First-principles data

## YFe₂In intermetallic (No. 51)
DFT (r2SCAN) results
calculated band gap: 0.00 eV

## SrMgZnAl₂ intermetallic (No. 44)
HISS results
calculated band gap: 0.00 eV

## La₃Pt₂Cu₄ intermetallic (No. 12), (001) face, 8.0 Å thin film
DFT (r2SCAN) results
calculated band gap: 0.00 eV

## Ba3Sc4O9 (R-3)
GW (G₀W₀@HSE06) results
calculated band gap: 5.65 eV

## Zn₅S₃SeTe (No. 44)
DFT (r2SCAN) results
calculated band gap: 1.56 eV

## ZrSiSe₄ (No. 14)
r2SCAN+rVV10 results
calculated band gap: 0.61 eV

## Rb₂NaScBi₂ intermetallic (No. 72)
r2SCAN+rVV10 results
calculated band gap: 1.16 eV

## PrLuO₃ (praseodymium lutetium oxide) (No. 62)
hybrid DFT (HSE06) results
remark: 4f levels left out
calculated band gap: 6.17 eV

## HfScAl intermetallic (No. 194)
DFT (r2SCAN) results
calculated band gap: 0.00 eV

## orthorhombic BaH₂
DD-PBE0 results
calculated band gap: 4.39 eV

## Sn₀.₉₅₂W₀.₀₄₈S₂ (No. 164), random mixed crystal
hybrid DFT (HSE06) results
calculated band gap: 1.19 eV

## MnCo₂Ni₉ intermetallic (No. 123)
DFT (r2SCAN) results
calculated band gap: 0.00 eV

## K₂ZnGeO₄ (No. 82), lattice fixed to that of K₂CdGeO₄
hybrid DFT (HSE06) results
calculated band gap: 4.34 eV

## Zn3Ga2Se6 (R3)
HSEsol results
calculated band gap: 2.11 eV

## GeSeS (No. 24)
DFT (r2SCAN) results
calculated band gap: 2.21 eV

## LaMnGe (lanthanum manganese germanide) (No. 129), uniaxial strain ∥ [001]: +1%
hybrid DFT (HSE06) results
calculated band gap: 0.00 eV

## BiCoPaO₅ (bismuth cobalt protactinium oxide) (No. 15)
hybrid DFT (HSE06) results
calculated band gap: 2.68 eV

## CoSe (cobalt selenide), freestanding sheet, parallel bilayer, Se-on-Se stacking
DFT (LDA) results
calculated band gap: 0.00 eV

## KCO₂H (No. 63)
DFT (r2SCAN) results
calculated band gap: 4.80 eV

## CuHgBeAlTe4 (Pc)
hybrid DFT (HSE06) results
calculated band gap: 1.83 eV

## Hg₃S₂O₆ (No. 2)
hybrid DFT (HSE06) results
calculated band gap: 2.01 eV

## Y₃PtZn₃ intermetallic (No. 44)
DFT (r2SCAN) results
calculated band gap: 0.00 eV

## TlTmIn₂Cl₆ (thallium thulium indium chloride) (No. 148)
hybrid DFT (HSE06) results
remark: 4f levels left out
calculated band gap: 3.63 eV

## LaAlS3 (R-3c), +3% uniaxial strain along [1-100], other dimensions held
hybrid DFT (HSE06) results
remark: doubtful: the cells may differ in a second way, such as a distortion that only some of them made, so their differences needn't come from the stated change
calculated band gap: 2.14 eV

## CsSr₂PuO₅ (cesium strontium plutonium oxide) (No. 71)
hybrid DFT (HSE06) results
calculated band gap: 2.89 eV

## Cu₂Al₂SeS₃ (No. 5)
hybrid DFT (HSE06) results
calculated band gap: 2.85 eV

## Sr2MnSbO6 (I4/m)
hybrid DFT (HSE06) results
calculated band gap: 2.01 eV

## RbPbRhCl₆ (rubidium lead rhodium chloride) (No. 149)
hybrid DFT (HSE06) results
calculated band gap: 2.91 eV

## BaCa₄Cd intermetallic (No. 123), +3% biaxial strain parallel to (001), zero out-of-plane strain
hybrid DFT (HSE06) results
calculated band gap: 0.00 eV

## BeSe2 (Pnnm), at 4 GPa
hybrid DFT (HSE06) results
calculated band gap: 0.91 eV

## Mg₂TiGeN₄ (No. 31)
hybrid DFT (HSE06) results
calculated band gap: 3.98 eV

## C₁₂H₁₂CaN₂O₈ (No. 14)
hybrid DFT (HSE06) results
calculated band gap: 3.89 eV